Simulation summary

Crystal; Symmetry; Theory; Result
Be₂HgP₂; P3̄m1; r2SCAN+rVV10; "unit cell volume 76.80 Å³; number of atoms in the cell 5"
β-lithium aluminium oxide; -; r2SCAN; unit cell volume (16 atoms) 160.8 Å³
strontianite (strontium carbonate); -; BEEF-vdW; "unit cell volume 274.2 Å³; number of formula units Z 4"
Na5Ca2LaN2; P3m1; vdW-DF-cx; "unit cell volume 582.6 Å³; number of atoms in the cell 20"
IrTe6Cl3; R-3c; HSE06+D3; "unit cell volume (hexagonal axes) 1642 Å³; number of formula units Z 6"
Nb6VPt; Pm-3; PET-OMat-S (machine-learned potential); unit cell volume (Z = 1) 140.5 Å³
Ge₂BiSbS₅; R3m; optB88-vdW; unit cell volume (hexagonal axes, 27 atoms) 663.3 Å³
LaAu₂Zn₂; P4/nmm; r2SCAN; "unit cell volume 206.9 Å³; number of atoms in the cell 10; volume per atom 20.69 Å³"
HfTaW₄; F4̄3m; SevenNet-l3i5 (machine-learned potential); "unit cell volume 432.1 Å³; number of formula units Z 4; volume per atom 18.01 Å³"
Ba₂BiNbO₆; Pmm2; PBEsol; "unit cell volume 173.8 Å³; number of formula units Z 1"
K₃Cl₂I; P3̄m1; MACE-MPA-0+D3(BJ) (machine-learned potential); "unit cell volume (6 atoms) 207.5 Å³; volume per atom 34.58 Å³"
BaSc₂TiO₆; R32; PBE+U+D3(BJ)-ATM; unit cell volume (hexagonal axes, Z = 3) 395.6 Å³
Ga₃Al₂AsSb₄; Imm2; PBEsol; "unit cell volume 552.1 Å³; number of atoms in the cell 20; volume per atom 27.60 Å³"
MgLa₂TlN; P4/mmm; HSE06; unit cell volume (5 atoms) 119.4 Å³
HfCo4Ge6; I-42m; PBEsol; unit cell volume (22 atoms) 319.3 Å³
ScAl2B3N6; P-6m2; r2SCAN+D3(BJ); unit cell volume (12 atoms) 151.4 Å³